DFT results

Ba3SnS4 (Pmm2, No. 25) by r2SCAN meta-GGA → refractive index na (E ∥ a) 2.617, refractive index for light polarized along the b axis 2.404, refractive index for light polarized along the c axis 2.384
beta-SeO2 (Pmc21, No. 26) by r2SCAN meta-GGA → refractive index na (E ∥ a) 2.161, refractive index for light polarized along the b axis 1.968, refractive index for light polarized along the c axis 1.846 [expt.: SeO2 (P42/mbc): refractive index 1.76 (at 589 nm, in the basal plane), refractive index 1.76 (at 589 nm)]
KLaSiS4 (P21, No. 4) by r2SCAN and r2SCAN+rVV10 → refractive index for light polarized at θ = 3° from z and φ = 0° from x 1.940, refractive index for light polarized along the b axis 2.148, refractive index for light polarized at θ = 87° from z and φ = 180° from x 2.190
Ta3O6N (Cm, No. 8) by r2SCAN meta-GGA → refractive index for light polarized at θ = 23° from z and φ = 0° from x 2.273, refractive index for light polarized along the b axis 2.282, refractive index for light polarized at θ = 67° from z and φ = 180° from x 2.284
C3H4AgN3 (Pna21) by r2SCAN meta-GGA → refractive index na (E ∥ a) 1.826, refractive index for light polarized along the b axis 1.854, refractive index for light polarized along the c axis 1.648